Simulation summary

With r2SCAN+rVV10, we obtain for InTi2O in No. 194 a net magnetic moment per f.u. of 0.00 μ_B.

Calculations on V8Nb3Sb in No. 156 with r²SCAN yield a net moment of 0.00 μB/formula unit.

Calculations on Nb5Cr4Al in P4/mmm with r²SCAN yield a total spin moment of 0.00 μB per formula unit.

Calculations on BaU2O7 in I41/amd with r²SCAN yield a net moment per formula unit of 0.00 μB.

Calculations on Sr2RbCl5 in No. 140 with r2SCAN+rVV10 yield a net magnetic moment of 0.00 μB per formula unit.

With HSE06, we obtain for AlNa3P2 in No. 72 a net magnetisation of 0.00 μB per formula unit.

Calculations on MnPbTeO6 in No. 149 with r2SCAN+U yield a net magnetisation of 0.00 μB per formula unit.

Calculations on Cu4SiTe4 in No. 62 with r²SCAN yield a net magnetic moment per f.u. of 0.00 μ_B.

With LDA, we obtain for Ni2Co2GeSi in No. 99 a magnetic moment of 0.00 μB per formula unit.

Calculations on Ti6CN in No. 163 with r²SCAN yield a total spin moment per formula unit of 0.00 μB.

Calculations on Ca3SnO4 in C2/m with r²SCAN yield a total magnetic moment of 0.00 μB per formula unit.

With r²SCAN, we obtain for Al2Zn3Mn4Mo2B2 in No. 65 a magnetic moment per formula unit of 0.00 μB.

Calculations on Zn3AgMn in No. 63 with r²SCAN yield a net magnetic moment of 0.00 μB per formula unit.

Calculations on Ti2GeO6 in Ibam with r2SCAN+U yield a magnetic moment of 0.00 μB per formula unit.

Calculations on VTiInF6 in No. 15 with r2SCAN+U yield a net magnetic moment of 0.00 μB per formula unit.

Calculations on FeV in No. 221 with AM05 yield a total magnetic moment of 0.73 μB per formula unit.

Calculations on Bi2S3 in No. 165 with r2SCAN+rVV10 yield a magnetic moment of 0.00 μB/formula unit.

With HISS, we obtain for Y2RuCo3 in R-3m a total spin moment per formula unit of 4.87 μB.

With r²SCAN, we obtain for Mo2CrAgO8 in No. 15 a net magnetic moment per f.u. of 0.00 μ_B.

With rMS-RPBEl, we obtain for AgCo4Nb in No. 216 a total spin moment of 4.71 μB per formula unit.

Calculations on MnPSe3 in No. 148 with LDA (remark: in its own antiferromagnetic order) yield a total spin moment per formula unit of 0.00 μB.

With HSE06, we obtain for ZnAg2SiSe4 in No. 82 a net magnetic moment per f.u. of 0.00 μ_B.

With r²SCAN, we obtain for Be2LiKF6 in No. 79 a magnetic moment of 0.00 μB/formula unit.

Calculations on Cu4SO4Se in No. 82 with r2SCAN+rVV10 yield a total magnetic moment per formula unit of 0.00 μB.